DFT results

r2SCAN+rVV10 gives HgAl2Te4 in I-4 (at 600 K) an a-axis phonon thermal conductivity κ$_{ph}$ of 0.89 W m⁻¹ K⁻¹, a κ$_L$,b of 0.89 W m⁻¹ K⁻¹ and a LTC along the c-axis of 0.87 W m⁻¹ K⁻¹.
r2SCAN+rVV10 predicts that a film of P4/nmm Bi$_2$OS$_2$ (001) on R$\bar{3}$m MgAl$_2$Se$_4$ (0001) has an interface separation energy of 0.25 J m-2, a minimum interfacial distance of 3.69 angstrom and an interfacial dipole energy of 0.13 eV.
r²SCAN gives Ca$_4$Sn$_5$Ge$_2$ in P2/m, no. 10 an EFG V$_{zz}$ (Ge) of -10.3 ×10²¹ V/m², a Ge quadrupolar asymmetry parameter η$_Q$ of 0.24, a Ge quadrupolar coupling magnitude of 48.9 MHz and a position of the highest-frequency peak in the germanium NQR spectrum of 8.11 MHz.
r²SCAN predicts that Pd$_8$ZnAl$_2$ in Immm, no. 71 has an imaginary part of the interband dielectric function at 0.5 eV of 83, an imaginary part of the interband dielectric function at 0.75 eV of 53, an imaginary part of the interband dielectric function at 1 eV of 36, an imaginary part of the interband dielectric function at 1.25 eV of 27, an imaginary part of the interband dielectric function at 1.5 eV of 25 and an imaginary part of the interband dielectric function at 2 eV of 19.
r²SCAN predicts that HoNiP in P6$_3$/mmc, no. 194 has a volume-normalized absorption cross section of a small nanosphere in water (400–700 nm) of 21 μm²/μm³ and a volume-normalized absorption cross section of a small nanosphere in water (700–1350 nm) of 7.3 μm²/μm³.
EAM (force field) predicts that Ti$_2$MoCu in P4/mmm, no. 123 (remark: doubtful: it relaxed to a cell whose proportions differ from the given one's by over 8%) has a C$_{44}$ of 83.70 GPa, an isotropic Poisson ratio (VRH) of 0.308, an aggregate compressional wave velocity V$_P$ of 5.635 km/s, a S-wave velocity of the polycrystalline material of 2.968 km/s and a Debye temperature (elastic) of 394.1 K.
r²SCAN predicts that the (10-10) surface of IrCo in P-3m1 (6.9 Å film) has an average DOS within approximately ±0.2 eV of the Fermi level of 0.985 states/eV per atom, a near-E$_F$ spin polarization of -21.42 % and a largest single-site spin moment (m$_{max}$) of 2.108 μ_B.
r²SCAN gives VRhGa in P6$_3$/mmc, no. 194 a worst-axis ρ$_{0λ}$ of 44.2 ×10⁻¹⁶ Ω m².
r2SCAN+rVV10 gives ZrTiTe$_3$ in Cmc2$_1$, no. 36 a per-atom electron population of the occupied Te(5p) states of 4.4 and a normalized first moment of the occupied Te 5p projected density of states about E$_F$ of -3.11 eV.
HSE predicts that SrCuZnF$_6$ in C2, no. 5 has a magnitude of the largest Cu magnetic moment within atomic spheres of 0.82 μ_B.
HSE predicts that CsZnCl$_3$ in C2/m, no. 12 has a theoretical E$_{gap}$ of 6.05 eV.
r²SCAN gives a (111) slab of TaIrSi in Pnma, no. 62 an E$_{vac}$ − E$_F$ of 4.57 eV.
r2SCAN+rVV10 gives Cu$_2$MgSiS$_4$ in I$\bar{4}$2m, no. 121 a bulk modulus B of 84 GPa.
r²SCAN predicts that Ba$_4$YRe$_2$O$_{12}$ in R$\bar{3}$m, no. 166 has a theoretical E$_{gap}$ of 0.00 eV.
r2SCAN with HSE06 band edges predicts that a N-on-O antisite defect (NO) in Hf$_2$ON$_2$ in I4/mmm, no. 139 has a (0/1-) thermodynamic transition level above the valence band edge of 0.87 eV and a (0/1-) thermodynamic transition level below the conduction band edge of 2.15 eV.
GGA-PBEsol predicts that Ba$_2$CaWO$_6$ (barium calcium tungsten oxide) in C2/m, no. 12 (-2% uniaxial strain along [001]) has a lowest optical phonon frequency at Γ (imaginary shown as negative) of -40.43 1/cm, a one-third of the trace of the high-frequency dielectric tensor of 4.594 and a long-wavelength refractive index n$_∞$ averaged over polarisation directions of 2.143.